Computed values

Hf6PdGa2 (P-62m) by r²SCAN => ρλ along the worst axis 46.0 ×10⁻¹⁶ Ω m²
D019 Ti3Al by r²SCAN => bulk resistivity at room temperature 51.0 μΩ·cm [experiment: resistivity 210 μΩ cm]
In2Au2Sn (No. 164) by MACE-MPA-0 (machine-learned potential) => wavenumber of the lowest-lying optical phonon at the Brillouin zone centre (negative if imaginary) 36.27 cm-1
HfZr2FeRh2Al3 (No. 38) by r²SCAN => partial DOS of Hf 5d states at E_F per eV and Hf atom 0.56, partial DOS of Zr 4d states at E_F per eV and Zr atom 0.60, partial DOS of Fe 3d states at E_F per eV and Fe atom 0.90, partial DOS of Rh 4d states at E_F per eV and Rh atom 0.29, partial DOS of Al 3p states at E_F per eV and Al atom 0.28
ZrSnSe2S2 (No. 31) by r2SCAN + spin-orbit coupling => valence-band spin-splitting energy 7 meV, linear-in-k valence-band spin-splitting parameter 0.10 eV Å, conduction band spin-splitting energy 20 meV
CsRb2As (No. 225) by PET-OMAD-S (machine-learned potential) => polycrystalline longitudinal sound velocity 2.377 km s⁻¹, polycrystalline transverse sound velocity 1.322 km s⁻¹, Debye temperature from elastic constants 130.8 K
Sr3Ir2Zn3 (No. 63) by r²SCAN => Drude plasma frequency 2.73 eV, rms band velocity at the Fermi level 4.73 ×10⁵ m/s, bulk resistivity × electron mean free path 34.3 ×10⁻¹⁶ Ω m², minimum plasma energy ħω_p 2.07 eV, ω_p,max 3.27 eV, product of resistivity and electron mean free path along the most favourable axis 28.3 ×10⁻¹⁶ Ω m²
Na2CuPd2O6 (No. 12) by r²SCAN => energy above hull (E_hull) 0.0 meV per atom, atomization energy per atom 3.82 eV per atom, density 5.38 g/cm³
La3Cu(100) surface (No. 62), 3.5 Å thick by WC (remark: doubtful: it includes the strain energy of another functional's geometry) => specific surface energy 1.25 J/m2
ZrTa2Mo (No. 71) by r²SCAN => elastic constant C11 277 GPa, elastic constant C12 137 GPa, elastic constant C13 118 GPa, elastic constant C22 253 GPa, elastic constant C23 116 GPa, elastic constant C33 287 GPa
La3CrWO6S3 (No. 176), absolute temperature 300 K by r²SCAN => 50% thermal conductivity accumulation frequency 53 cm-1, 90% thermal conductivity accumulation frequency 218 cm-1
RbAgPo (No. 194) by HSE => computed bandgap 0.46 eV